At the DFT (r2SCAN) level, ZrInAl in I41/amd shows a Vzz(Zr) of -3.09 ×10²¹ V/m², an asymmetry parameter of the electric field gradient at Zr of 0.76, a modulus of the zirconium nuclear quadrupole coupling e²Qq/h of 13.1 MHz, a max. NQR freq. (Zr) of 3.62 MHz, a Vzz(In) of 10.8 ×10²¹ V/m² and an asymmetry parameter of the electric field gradient at In of 0.85. According to hybrid DFT (HSE06), a Se(N) center in glassy silicon-nitrogen (42.9 at.% Si and 57.1 at.% N) (remark: this method missed its lab check in oxides; a learned potential made the glass; only 3 of 6 sites gave a value) has a standard deviation of the site distribution of vertical levels for the +1 to 0 transition, referenced to the valence band top of 0.45 eV. According to DFT (r2SCAN), BaF4 in P21/m (remark: without LO-TO splitting) has a highest optical phonon frequency at Γ of 566 1/cm. According to DFT (r2SCAN), Tm2Ni12P7 in P-6 (remark: metallic, and in good metals electrons carry most of the heat) has a B/G of 2.43, a longitudinal acoustic velocity of 5.97 km s⁻¹, a shear sound velocity of 3.08 km s⁻¹, a vm of 3.44 km s⁻¹, a characteristic Debye temperature Θ of 447 K and a minimum phonon thermal conductivity of 1.3 W/(m K). At the r2SCAN+rVV10 level, Rb4AuBrCl2 in I4/mmm shows an electron band mass of 0.89 m0. At the r2SCAN+rVV10 level, the bismuth oxysulfide (011)/tetragonal lead titanate (100) interface shows an ideal work of separation (W_sep) of 0.98 J/m², a minimum distance across the interface d_min of 1.89 Å and an interface dipole barrier of -0.97 eV. According to DFT (r2SCAN), Nb3Ni2Pt3 in Immm has a partial DOS of Nb 4d states at EF per eV and Nb atom of 1.05, a partial DOS of Ni 3d states at EF per eV and Ni atom of 0.90 and a partial DOS of Pt 5d states at EF per eV and Pt atom of 0.38. At the hybrid DFT (HSE06) level, SrPdZrTe3 in P21/m shows a theoretical band-gap energy of 0.0 eV.